Ti16C5N3 (#8) by r2SCAN meta-GGA → volume of the unit cell 617.8 Å³, number of atoms in the cell 48